Computed values

formula, theory, remark, valence offset (film less substrate) [eV], conduction offset (film less substrate) [eV]
film of Ba3P4(100) on ZnSe2(100), r²SCAN+rVV10 with HSE06 band edges, -, 0.14, -0.45
film of TiO2(112) (I41/amd) on Na3PaF8(001), r²SCAN+rVV10 with HSE06 band edges, -, -1.32, -4.03
film of NaH(100) on Lu2Si2O7(110), r²SCAN+rVV10 with HSE06 band edges, -, 2.13, 0.30
"film of MgIn2S4(100) on BaSb2O6(10-11), fit 2", r²SCAN+rVV10 with HSE06 band edges, -, 2.42, 0.286
film of BaO(100) on perovskite CaSnO3(010), r²SCAN+rVV10 with HSE06 band edges, -, 0.645, -0.336
"film of CuBS2(101) on CuInSe2(101), fit 2", r²SCAN+rVV10 with HSE06 band edges, -, -0.0956, 1.90
C2/c Li3TaO4(001) on C2/m Ga2O3(100), r²SCAN+rVV10 with HSE06 band edges, -, -0.0349, 1.95
film of Mg4Ta2O9(0001) on Al5C3N(0001), r²SCAN+rVV10 with HSE06 band edges, -, -2.57, 1.01
film of Nb2O5(100) on YScO3(110), r²SCAN+rVV10 with HSE06 band edges, -, -0.85, -3.04
film of MgV2O6(001) on HfSe2(0001), r²SCAN+rVV10 with HSE06 band edges, -, -1.81, 1.17
film of PrN(100) on CuGaS2(101), r²SCAN+rVV10 with HSE06 band edges, 4f levels left out, 1.37, -0.391
I4/mmm KAgO(101) on P63/mmc MoSe2(0001), r²SCAN+rVV10 with HSE06 band edges, -, 0.342, 1.90
film of TiNiSn(110) on tetragonal BaTiO3(110), r²SCAN+rVV10 with HSE06 band edges, -, 3.06, 0.37
film of RbSmSe2(10-14) on ZnGeP2(110), r²SCAN+rVV10 with HSE06 band edges, 4f levels left out, -0.250, 0.394
R-3m SnSb2Te4(0001) on P-3m1 Pd3P2S8(0001), r²SCAN+rVV10 with HSE06 band edges, -, 2.08, -0.223
film of Cu2O(111) on MgAl2C2(0001), r²SCAN+rVV10 with HSE06 band edges, -, -0.789, -1.36
film of KAuO2(010) on BaPdS2(110), r²SCAN+rVV10 with HSE06 band edges, -, -1.11, 0.59
film of LuN(100) on WSe2(0001), r²SCAN+rVV10 with HSE06 band edges, -, 0.701, 0.349
film of BaAgP(0001) on GaAs(111)B, r²SCAN+rVV10 with HSE06 band edges, -, 0.40, -0.17
film of InP(110) on Cs2PbCl6(110), r²SCAN+rVV10 with HSE06 band edges, -, 2.14, 1.10
R-3c Al2O3(0001) on P-3m1 SrZn2As2(0001), r²SCAN+rVV10 with HSE06 band edges, -, -3.52, 3.59
film of NiO(100) on KYS2(10-14), r²SCAN+rVV10 with HSE06 band edges, -, 0.149, 1.52
film of SiC(100) (F-43m) on Sr2ZnN2(001), r²SCAN+rVV10 with HSE06 band edges, -, -1.10, -0.49
film of ZnF2(110) on Ca2SnO4(101), r²SCAN+rVV10 with HSE06 band edges, -, -2.77, -1.10